Au3BCa in P-6m2
functional: vdW-DF-C09
volume of the conventional unit cell: 87.32 Å³
number of atoms in the cell: 5

TlUOBr4 in C2/m
functional: r²SCAN+rVV10
volume of the conventional unit cell: 416.9 Å³
number of formula units Z: 2
volume per atom: 29.78 Å³

ClCu6GdO8 in Fm-3m
functional: r²SCAN+U
volume of the conventional unit cell (64 atoms): 788.5 Å³

tetragonal thallium monosulfide in I4/mcm
functional: PET-OMat-S (machine-learned potential)
volume of the conventional unit cell: 443.4 Å³
number of formula units Z: 8

In3Pd7 in C2/m
functional: DFT (PBEsol)
volume of the conventional unit cell: 318.6 Å³
number of atoms in the cell: 20

F5Li11NiO10V3 in C2
functional: r²SCAN+U
volume of the conventional unit cell: 507.0 Å³
number of formula units Z: 2

Zn2Cd2SeTe3 in C2
functional: DFT (r2SCAN)
volume of the conventional unit cell (16 atoms): 481.4 Å³
volume per atom: 30.09 Å³

MoNbS4 in P-3m1
functional: GFN1-xTB (tight binding)
remark: doubtful: it relaxed to a cell whose proportions differ from the given one's by over 8%
volume of the conventional unit cell (Z = 2): 203.6 Å³

ordered In0.2Ga0.8As in R3m
functional: DFT (PBEsol)
volume of the conventional unit cell (hexagonal axes): 730.7 Å³
number of atoms in the cell: 30

Co4NiPtW2 in Cmmm
functional: DFT (PBEsol)
volume of the conventional unit cell: 190.5 Å³
number of formula units Z: 2

Bi4PoTe4Se in C2/m
functional: rev-vdW-DF2
volume of the conventional unit cell (Z = 2): 686.2 Å³

cubic perovskite barium iridate
functional: PBE0
volume of the conventional unit cell (Z = 1): 64.35 Å³

CsHgSb in R3m
functional: DFT (r2SCAN)
volume of the conventional unit cell (hexagonal axes, Z = 3): 387.2 Å³

AsCs2In2Sb2 in P2_1/c
functional: r²SCAN+rVV10
volume of the conventional unit cell (56 atoms): 2052 Å³
volume per atom: 36.64 Å³

Al3Hf2Zr2 in P6/mmm
functional: DFT (r2SCAN)
volume of the conventional unit cell: 136.0 Å³
number of formula units Z: 1
volume per atom: 19.43 Å³

C5OTi6 in C2/m
functional: SevenNet-0 (machine-learned potential)
volume of the conventional unit cell (Z = 2): 242.1 Å³

Cl12Cs2Cu3Pu in C2/m
functional: r²SCAN+U+rVV10
volume of the conventional unit cell (36 atoms): 1044 Å³

HgPb3Te4 in P4/mmm
functional: PET-MAD-S 1.6 (machine-learned potential)
volume of the conventional unit cell: 269.1 Å³
number of atoms in the cell: 8
volume per atom: 33.64 Å³

Ag2NdSi2 in I4/mmm
functional: DFT (r2SCAN)
volume of the conventional unit cell (Z = 2): 191.1 Å³
volume per atom: 19.11 Å³

CaMgTe2 in Pmc2_1
functional: r²SCAN+rVV10
volume of the conventional unit cell (Z = 2): 282.6 Å³

β′-AuZn
functional: BLYP
volume of the conventional unit cell: 35.08 Å³
number of atoms in the cell: 2
volume per atom: 17.54 Å³

Al4CoNi2Zr in P4/mmm
functional: DFT (r2SCAN)
volume of the conventional unit cell (Z = 1): 108.7 Å³

CrLa2O6 in I-42m
functional: DFT (PBE)
volume of the conventional unit cell (Z = 2): 288.4 Å³
volume per atom: 16.02 Å³

InLiSe in P4/mmm
functional: WC
volume of the conventional unit cell (Z = 1): 74.15 Å³
volume per atom: 24.72 Å³